Simulation summary

crystal  symmetry  case  method  remark  result
orthorhombic Ge₄Se₉  Pca2₁  germanium-site vacancy, site 4a at 0.17 0.81 0.92  r²SCAN+rVV10 with HSE06 band edges  further charges may be stable  zero-phonon energy for hole capture at a centre of charge -1 1.53 eV; structural relaxation energy after a defect of charge -1 captures a hole 0.91 eV; mean phonon energy of the q → q + 1 hole-capture transition with q = -1 11 meV; lower-bound estimate of the Huang–Rhys parameter S for hole trapping in charge state -1 82.2; crossing-point barrier for nonradiative multiphonon hole capture by the center in charge state -1 0.11 eV; peak photon energy emitted if hole capture by the -1 charge state is radiative 0.62 eV
monoclinic Y₃AuGa₃  C2/m  -  r2SCAN  -  DOS at the Fermi level (SOC included) 0.39 per eV per atom
monoclinic Cu₅ZnGe  C2/c  -  r2SCAN  -  plasma energy ħω_p 6.33 eV; r.m.s. Fermi speed 8.62 ×10⁵ m/s; ρλ 11.0 ×10⁻¹⁶ Ω m²; minimum plasma frequency 5.94 eV; maximum plasma frequency 6.63 eV; electrical resistivity times electron mean free path (ρ·λ) for transport along the best axis 10.3 ×10⁻¹⁶ Ω m²
TaVN  P4/nmm  -  PBEsol+DMFT  -  largest persistent d-electron local moment in the paramagnet 0.162 μB; largest unscreened (instantaneous) d-shell local moment 1.819 μB; mass enhancement factor 1.196
hexagonal ZrAgGa  P6̄2m  -  r2SCAN  -  average volume per atom 18.2 Å3/atom
tetragonal Ti₄CuZn₃  P4/mmm  -  r2SCAN  -  interband contribution to ε2 at 0.5 eV 45; interband contribution to ε2 at 0.75 eV 27; interband contribution to ε2 at 1 eV 23; interband contribution to ε2 at 1.25 eV 17; interband contribution to ε2 at 1.5 eV 19; interband contribution to ε2 at 2 eV 17
monoclinic ordered Ga₀.₇₅Al₀.₂₅N(010) surface  Cm  6.3 Å film  LDA  -  E_vac − E_CBM 4.11 eV
orthorhombic Mn₂Zn₆Al  Fmmm  -  r2SCAN  -  size of the Al NMR quadrupolar coupling CQ 6.43 MHz; highest pure quadrupole resonance frequency of aluminum 1.89 MHz
YTa2B6  P6/mmm  -  r2SCAN  -  reflectivity for light of wavelength 450 nm 46 %; reflectivity for light of wavelength 550 nm 47 %; reflectivity for light of wavelength 633 nm 50 %; reflectivity for light of wavelength 650 nm 51 %
tetragonal Cu₂MgGeTe₄  I4̄2m  temperature: 900, bands: hse06, carriers: holes, doping: 19  perturbation theory (r²SCAN)  -  AMSET input high-frequency relative permittivity 12.6
monoclinic Na₂Mn₂Br₇  C2/m  -  r²SCAN+U+rVV10  -  effective DOS Nv (T = 300 K) 1.2e+20 cm^-3; spacing between the uppermost valence band and the next one of like spin 0.01 eV; magnitude of the VBM offset between spin channels 0.15 eV
trigonal RbCdInCl₆  P312  -  r2SCAN  -  elastic stiffness c33 14.76 GPa; elastic stiffness c44 7.53 GPa; Poisson's ratio from the Hill-averaged bulk and shear moduli 0.325; longitudinal wave velocity of the polycrystalline aggregate 2.901 km s⁻¹; aggregate shear-wave velocity VS 1.478 km s⁻¹; Debye temperature from elastic wave velocities 156.1 K